## Ta4NbW [P4/mmm, No. 123]
r²SCAN results
intraband plasma frequency Ωp: 7.2 eV
root-mean-square Fermi velocity: 0.58 ×10⁶ m/s
density of states at the Fermi level for both spins: 1.04 per eV per atom
electron-phonon coupling strength: 0.78
transport e-ph coupling strength (λtr): 0.72
phonon energy at 50% of the integrated transport EPC strength λtr: 15 meV

## RaP2O6 [P-31m, No. 162]
r2SCAN+D4 results
atomic volume: 12.1 Å3/atom